Calculated properties

At the DFT (r2SCAN) level, Ti$_{5}$TaNb$_{6}$ [Cmmm] shows a volume of 17.8 Å³/atom.

According to r2SCAN+rVV10, LiSn$_{2}$SbTe$_{4}$ [P2/m] has an interband ε2 (3 eV) of 13 and an interband ε2 (5 eV) of 3.9.

At the LDA+U level, CrPd$_{2}$O$_{6}$ [C2/m] (ferromagnetic) shows a net magnetic moment of 0.23 μB/atom.

According to DFT (r2SCAN), Y$_{2}$TaPt$_{3}$Si$_{4}$ [P$\bar{4}$m2] has a colour CIELAB (L*) of 76, a colour CIELAB (a*) of 2, a colour CIELAB (b*) of 4 and a colour CIELAB (C*) of 5.

At the DFT (r2SCAN) level, Al deposited on In$_{2}$AsP(001) shows an interface energy of 0.49 J/m².

At the hybrid DFT (HSE06) level, CaLa$_{8}$S$_{12}$ [Cc] shows a calculated band gap of 0.00 eV.

According to DFT (r2SCAN), CaInNbO$_{5}$ [C2/c] has an electrons per atom (filled shells, O 2p) of 5.0 and a band centre from the valence band top (filled shells, O 2p) of -2.03 eV.

At the DFT (r2SCAN) level, FePd6Au [P4/mmm] shows a formation energy of -0.12 eV/atom.